Calculated properties

Crystal	Space group	Theory	Plasma frequency [eV]	Root-mean-square Fermi velocity [×10⁵ m/s]	Resistivity–mean free path product (ρλ) [×10⁻¹⁶ Ω m²]	Minimum plasma frequency [eV]	ħω_p (max) [eV]	Resistivity scaling figure of merit ρλ for the best axis [×10⁻¹⁶ Ω m²]
monoclinic KCuTiSeS2	P21/m, monoclinic	r²SCAN	0.35	1.28	566	0.12	0.53	268
tetragonal LaNiBN	P4/nmm, tetragonal	r²SCAN	4.60	4.82	12.3	3.70	4.99	10.3
BaPtBi	P-6m2	r²SCAN+rVV10	3.97	5.37	18.5	2.33	4.58	15.2
tetragonal CaRhPN	P4/nmm, tetragonal	r²SCAN	3.26	5.73	26.9	2.67	3.52	22.9
orthorhombic Sc4CBiSb	Cmcm, orthorhombic	r²SCAN	2.46	2.61	23.4	2.01	2.71	20.0
tetragonal Ba2Au4Ge3Bi	P-4m2, tetragonal	r²SCAN	4.25	6.34	18.4	3.12	4.71	14.8
Ti2AgZn	P4/mmm	r²SCAN	4.52	4.67	11.7	3.33	5.01	9.64
tetragonal YNi2Ge2	P4/nmm, tetragonal	r²SCAN	4.73	5.03	11.6	3.75	5.15	9.74
tetragonal Ta3Nb4Mo	P4/mmm, tetragonal	r²SCAN	7.59	5.83	5.30	6.87	7.93	4.77
hexagonal SrRh2Ga9	P6/mmm, hexagonal	r²SCAN	3.33	7.56	34.2	3.10	3.75	27.7
orthorhombic Hf3NbB4	Amm2, orthorhombic	r²SCAN	4.65	5.29	12.3	3.59	6.18	7.10
monoclinic Ba3Mg7In2	P2/m, monoclinic	r²SCAN	3.12	4.45	24.2	2.22	3.49	18.4